Calculated properties

With MS1, we obtain for Al$_{3}$TaTi$_{2}$ (P2/m) a volume of the unit cell (6 atoms) of 97.59 Å³ and a volume per atom of 16.26 Å³.

With DFT-r2SCAN, we obtain for RbSr$_{2}$CmSn$_{12}$O$_{16}$ (P3) a conventional cell volume of 604.5 Å³ and a number of atoms in the cell of 32.

With DFT-r2SCAN, we obtain for ScInAl2O6 (P21/m) a unit cell volume (20 atoms) of 190.8 Å³ and a volume per atom of 9.540 Å³.

Calculations on Ga$_{2}$In$_{2}$As$_{3}$Sb (P3m1) with SG4 yield a unit cell volume of 214.3 Å³ and a number of formula units Z of 1.

Calculations on perovskite NaSbO3 (Pnma) with r²SCAN+rVV10 yield a unit cell volume (Z = 4) of 224.2 Å³ and a volume per atom of 11.21 Å³.

Calculations on Cu6PbWTe8 (F-43m, no. 216) with DFT-PBEsol yield a volume of the unit cell of 1709 Å³, a number of formula units Z of 4 and a volume per atom of 26.70 Å³.

With DFT-r2SCAN, we obtain for YBi3O6 (Ia-3) a conventional cell volume of 1321 Å³ and a number of formula units Z of 8.

Calculations on Al$_{2}$RhTa (P4/mmm) with PW91 yield a volume of the unit cell (4 atoms) of 61.76 Å³.

With r²SCAN+D3(BJ), we obtain for MgAg6Al (P4/mmm) a conventional cell volume (8 atoms) of 133.0 Å³ and a volume per atom of 16.63 Å³.

With DFT-PBE, we obtain for BeNi$_{3}$W$_{2}$ (P6$_{3}$/mmc) a volume of the unit cell of 141.5 Å³, a number of formula units Z of 2 and a volume per atom of 11.79 Å³.

Calculations on Pd2Si (P4/nmm) with SevenNet-l3i5 (machine-learned potential) yield a unit cell volume of 89.28 Å³ and a number of formula units Z of 2.

With DFT-PBEsol, we obtain for Rh2NiAl3 (P4/mmm) a cell volume V of 76.17 Å³ and a number of atoms in the cell of 6.

Calculations on CaLuScZrS6 (C2) with DFT-r2SCAN yield a volume of the conventional unit cell of 484.6 Å³, a number of atoms in the cell of 20 and a volume per atom of 24.23 Å³.

Calculations on Sc$_{2}$Zn$_{2}$Sr$_{3}$As$_{2}$O$_{5}$ (I4/mmm) with DFT-r2SCAN yield a cell volume (28 atoms) of 461.7 Å³ and a volume per atom of 16.49 Å³.

With DFT-r2SCAN, we obtain for HfLiNO (P$\bar{6}$m2) a unit cell volume (Z = 1) of 47.07 Å³.

With MACE-MPA-0 (machine-learned potential), we obtain for ilmenite-type nickel(II) titanate a cell volume (hexagonal axes) of 313.3 Å³ and a number of formula units Z of 6.

Calculations on RuPt2NiSi4 (Pm) with DFT-r2SCAN yield a volume of the unit cell (8 atoms) of 111.7 Å³.

Calculations on Li$_{2}$MoO$_{6}$Te (P$\bar{3}$) with r²SCAN+rVV10 yield a conventional cell volume of 242.8 Å³, a number of formula units Z of 2 and a volume per atom of 12.14 Å³.

With vdW-DF-cx, we obtain for BTiN$_{2}$Cl (I$\bar{4}$m2) a volume of the unit cell of 119.7 Å³ and a number of atoms in the cell of 10.

With DFT-r2SCAN, we obtain for UPaBaO$_{6}$ (P4/nmm) a unit cell volume of 321.8 Å³ and a number of atoms in the cell of 18.

With MACE-MPA-0 (machine-learned potential), we obtain for In$_{3}$Cl$_{2}$I (P$\bar{6}$m2) a unit cell volume (Z = 1) of 224.7 Å³ and a volume per atom of 37.46 Å³.

Calculations on W$_{2}$NbTaSe$_{8}$ (Cmmm) with PET-OMAD-S (machine-learned potential) yield a unit cell volume (24 atoms) of 523.2 Å³.

With rev-vdW-DF2, we obtain for beryllium chloride (Fm$\bar{3}$m) a conventional cell volume of 211.9 Å³ and a number of atoms in the cell of 12.

With PET-MAD-S 1.6 (machine-learned potential), we obtain for RuO2 (Pa-3) a cell volume V (Z = 4) of 113.3 Å³ and a volume per atom of 9.444 Å³.